| Formula | Space group | System | Functional | Remark | Result |
|---|---|---|---|---|---|
| Hf3Rh4 | R-3 | - | r²SCAN | - | unscreened plasma energy of the conduction electrons 2.66 eV; lowest of the three principal unscreened plasma energies 2.61 eV; energy of the lowest plasmon mode 11.56 eV; solar absorptivity of the opaque material 45 %; luminous transmittance T_lum for a 10 nm thin film 27 %; width of the energy range where the principal components of Re ε differ in sign 0.00 eV |
| TiNb | - | (110) film, about 14 Å thick, with Ta for the outermost Nb | LDA | - | density of states N(E) averaged over approximately E_F ± 0.2 eV 1.673 states/eV per atom |
| Mg8AgZn2 | C2/m | (010) surface, ending in Mg8AgZn2 over Mg8AgZn2 | r²SCAN | - | mean in-plane tensile surface stress 0.9 N/m |
| non-crystalline Se0.68Ge0.21Te0.11 | - | - | r2SCAN+rVV10 | a learned potential made the glass; its conductivities tend to be high | amorphous limit of thermal conductivity (Cahill–Pohl) at room temperature 0.24 W/m·K; κ_min (Cahill-Pohl, high-T limit) 0.25 W/m·K; longitudinal acoustic (LA) sound velocity v_LA 2.13 km s⁻¹; transverse sound velocity v_t 1.13 km s⁻¹ |
| Ca3Ag(CO3)4 | C2 | - | r²SCAN | has imaginary modes | phonon ω_min (imaginary modes negative) -114 cm⁻¹ |
| CaLa3Rh8 | R3m | - | r²SCAN | - | number of 5d electrons per lanthanum atom in filled states 2.2; centre of gravity of the occupied La 5d states with respect to the Fermi energy -2.50 eV; number of 4f electrons per lanthanum atom in filled states 0.2; centre of gravity of the occupied La 4f states with respect to the Fermi energy -1.70 eV; number of 4d electrons per rhodium atom in filled states 8.3; centre of gravity of the occupied Rh 4d states with respect to the Fermi energy -2.23 eV |
| ZrPd8 | I4/mmm | - | r²SCAN | - | atomic volume 15.4 Å3/atom |
| Cr2Co3Ni3 | Pmmm | - | r²SCAN | - | plasma frequency ω_p 3.77 eV; root-mean-square Fermi velocity 2.72 ×10⁵ m/s; interconnect figure of merit ρλ 11.4 ×10⁻¹⁶ Ω m²; lowest Drude plasma frequency 3.48 eV; ω_p,max 4.02 eV; best-axis ρλ 9.53 ×10⁻¹⁶ Ω m² |
| La3Pd | Pnma | - | r²SCAN | - | plasma frequency ω_p 1.99 eV; root-mean-square Fermi velocity 2.27 ×10⁵ m/s; interconnect figure of merit ρλ 30.2 ×10⁻¹⁶ Ω m²; lowest Drude plasma frequency 1.89 eV; ω_p,max 2.07 eV; best-axis ρλ 28.5 ×10⁻¹⁶ Ω m² |
| TiCo6Ga | P4/mmm | - | r²SCAN | - | elastic stiffness constant C11 229 GPa; elastic stiffness constant C12 158 GPa; elastic stiffness constant C13 169 GPa; elastic stiffness constant C33 211 GPa; elastic stiffness constant C44 133 GPa; elastic stiffness constant C66 135 GPa |
| Ta2IrPd6 | C2/m | - | r²SCAN | - | reflectance trough wavelength 410 nm; reflectivity at the dip wavelength 54 % |
| P4/mmm FePd(100) on Fm-3m SrO(100), fit 2 | - | - | r2SCAN+rVV10 | - | minimum distance across the interface d_min 2.28 angstrom; potential step due to the interface dipole 2.34 eV |